BiSn$_{2}$Ba$_{2}$ (Cmmm) by r2SCAN+rVV10 -> absorption cross section per particle volume (C$_{abs}$/V) for a small sphere immersed in water, 400 to 700 nm 12 μm²/μm³, absorption cross section per particle volume (C$_{abs}$/V) for a small sphere immersed in water, 700 to 1350 nm 6.7 μm²/μm³
Zr3SeTe5 (P3m1), -1.6% biaxial strain in the (0001) plane by HSE12 -> density of states N(E) averaged over approximately E$_{F}$ ± 0.2 eV 0.140 states/eV per atom
α-GaN, complex of Sn substituting for Ga and In substituting for Ga by HSE06 -> M$_{tot}$ (q = +1) 0 Bohr magnetons
ordered InAs$_{0.25}$P$_{0.75}$ (P$\bar{4}$3m) by r2SCAN+rVV10 -> per-axis rms displacement of In atoms from equilibrium at 298 K 0.105 Å, per-axis rms displacement of As atoms from equilibrium at 298 K 0.099 Å, per-axis rms displacement of P atoms from equilibrium at 298 K 0.098 Å